With r2SCAN, we obtain for intermetallic Ni₉In₂Ga in P4/mmm (remark: metallic, and in good metals electrons carry most of the heat) a B/G of 2.29, a speed of sound (longitudinal) of 5.51 km s⁻¹, a transverse sound velocity of 2.89 km s⁻¹, an average sound velocity of 3.24 km s⁻¹, a T_Debye of 419 K and a κph,min of 1.2 W m-1 K-1.
With r2SCAN, we obtain for a dilute Ir solute in Mn3B4 in Immm (remark: it replaces Mn; with a chemical potential of -0.86 eV for the replaced atom) a solution enthalpy referenced to the pure solute element of 0.02 eV.
With r2SCAN, we obtain for manganese iron germanide (MnFe₂Ge₃) in Cmmm a Drude plasma energy ħΩ_p of 2.97 eV, a r.m.s. Fermi speed of 3.44 ×10⁵ m/s, a λ × ρ0 of 20.6 ×10⁻¹⁶ Ω m², a min. plasma freq. of 2.65 eV, a maximum plasma frequency of 3.38 eV and a ρ × λ (best axis) of 18.7 ×10⁻¹⁶ Ω m².
With HISS, we obtain for lanthanum yttrium antimonide (La₅YSb₆) in C2/m a mean density of states in a window of roughly ±0.4 eV centred on EF of 0.074 states/eV per atom.
With r2SCAN, we obtain for AgGdOSe in P4bm an O 2p orbital occupancy per atom of 4.8, a DOS-weighted average of E − E_VBM over occupied O 2p states of -3.24 eV, a Se 4p orbital occupancy per atom of 4.8 and a DOS-weighted average of E − E_VBM over occupied Se 4p states of -2.18 eV.
With r²SCAN+rVV10 with HSE06 band edges, we obtain for baddeleyite-structured zirconia (−111) with a rhodium (001) overlayer a Schottky barrier to the conduction band of 2.06 eV.
Calculations on glassy In₂O₃–SnO₂–SiO₂ (37 mol% In₂O₃, 54.8 mol% SnO₂, 8.2 mol% SiO₂) with r²SCAN+rVV10 (remark: a learned potential made the glass; this method failed its lab check; its conductivities tend to be low) yield an Allen–Feldman κ at 100 K of 0.432 W m-1 K-1, an Allen–Feldman κ at 150 K of 0.568 W m-1 K-1, an Allen–Feldman κ at 200 K of 0.661 W m-1 K-1, an Allen–Feldman κ at 250 K of 0.725 W m-1 K-1, an Allen–Feldman κ at 400 K of 0.824 W m-1 K-1 and an Allen–Feldman κ at 500 K of 0.853 W m-1 K-1.
With r²SCAN+rVV10 shifted to the HSE06 gap, we obtain for bismuth tin sulfide (Bi₂Sn₃S₆) in C2/m a computed onset–gap separation (E_onset − E_gap) of 0.41 eV, a direct absorption onset at α = 10 μm⁻¹ of 1.55 eV, a direct absorption coefficient at 589 nm of 28 per μm and a η_max of an ideal 0.5 μm thick solar cell (direct transitions only) of 10.9 %.
With r2SCAN, we obtain for N₂O₃Zr₃ in Cmcm an electron Fröhlich coupling constant of 1.96, an e⁻ polaron binding energy of 172 meV, a conduction-band polaron mass of 1.6 mₑ and a mean energy of the longitudinal polar phonons of 86 meV.
With r²SCAN+D3(BJ)-ATM, we obtain for Sr4SeS5 in Cm a formation energy from the elements of -1.91 eV atom⁻¹.
With r²SCANh, we obtain for In₁₄La₁₆O₄₈PdZn in P-1 a computed energy band gap of 2.96 eV.
Calculations on C6H5CuN4O2S in P21/c with r²SCAN+rVV10 yield a G-modulus of 8.5 GPa, an elastic modulus of 22.3 GPa, a Poisson ratio (ν) of 0.31, a density of 2.13 g/cm^3, a hydrostatic bulk modulus of 15.5 GPa and a universal anisotropic index of 4.3.